Simulation summary

Q: What does DFT (r2SCAN) give for AgAuF6 in P312?
A: The m*_DOS (electrons) is 2.3 m₀, the effective conduction band density of states (300 K) is 9e+19 cm^-3, the energy difference between the first and second conduction bands is 0.17 eV, the effective mass (holes) is 1.7 m₀, the hole density-of-states effective mass is 6.6 m₀ and the 300 K effective density of valence-band states N_V is 4.2e+20 cm^-3.

Task: estimate the r2SCAN+rVV10 result for BiRb2Cs4As in #187.
Answer: m*_DOS (electrons) 0.17 m₀, effective conduction band density of states (300 K) 1.8e+18 cm^-3, energy difference between the first and second conduction bands 1.66 eV, effective mass (holes) 1.8 m₀, hole density-of-states effective mass 3.4 m₀ and 300 K effective density of valence-band states N_V 1.6e+20 cm^-3

Task: estimate the DFT (r2SCAN) result for SrSeO4 in Cmce.
Answer: m*_DOS (electrons) 0.56 m₀, effective conduction band density of states (300 K) 1.1e+19 cm^-3, energy difference between the first and second conduction bands 0.96 eV, effective mass (holes) 5.3 m₀, hole density-of-states effective mass 5.6 m₀ and 300 K effective density of valence-band states N_V 3.3e+20 cm^-3

Task: estimate the r2SCAN+rVV10 result for Rb5GaBr6 in C2/m.
Answer: m*_DOS (electrons) 1.3 m₀, effective conduction band density of states (300 K) 3.8e+19 cm^-3, energy difference between the first and second conduction bands 0.33 eV, effective mass (holes) 7.4 m₀, hole density-of-states effective mass 8.5 m₀ and 300 K effective density of valence-band states N_V 6.2e+20 cm^-3

Q: What does DFT (r2SCAN) give for ScHgTlF6 in #149?
A: The m*_DOS (electrons) is 1.0 m₀, the effective conduction band density of states (300 K) is 2.6e+19 cm^-3, the energy difference between the first and second conduction bands is 2.65 eV, the effective mass (holes) is 2.0 m₀, the hole density-of-states effective mass is 3.0 m₀ and the 300 K effective density of valence-band states N_V is 1.3e+20 cm^-3.

Q: What does DFT (r2SCAN) give for K5Na(S2O6)2Cl2 in P4/mnc?
A: The m*_DOS (electrons) is 4.1 m₀, the effective conduction band density of states (300 K) is 2.1e+20 cm^-3, the energy difference between the first and second conduction bands is 0.02 eV, the effective mass (holes) is 13 m₀, the hole density-of-states effective mass is 19 m₀ and the 300 K effective density of valence-band states N_V is 2e+21 cm^-3.

Q: What does DFT (r2SCAN) give for RhIr(BO3)2 in R-3?
A: The m*_DOS (electrons) is 8.2 m₀, the effective conduction band density of states (300 K) is 5.9e+20 cm^-3, the energy difference between the first and second conduction bands is 0.15 eV, the effective mass (holes) is 3.7 m₀, the hole density-of-states effective mass is 13 m₀ and the 300 K effective density of valence-band states N_V is 1.2e+21 cm^-3.

Task: estimate the DFT (r2SCAN) result for ThOs4As12 in Im-3.
Answer: m*_DOS (electrons) 4.2 m₀, effective conduction band density of states (300 K) 2.2e+20 cm^-3, energy difference between the first and second conduction bands 0.08 eV, effective mass (holes) 0.35 m₀, hole density-of-states effective mass 0.35 m₀ and 300 K effective density of valence-band states N_V 5.2e+18 cm^-3

Task: estimate the DFT (r2SCAN) result for SnZn2S4 in #121.
Answer: m*_DOS (electrons) 0.29 m₀, effective conduction band density of states (300 K) 3.9e+18 cm^-3, energy difference between the first and second conduction bands 1.32 eV, effective mass (holes) 0.98 m₀, hole density-of-states effective mass 1.7 m₀ and 300 K effective density of valence-band states N_V 5.4e+19 cm^-3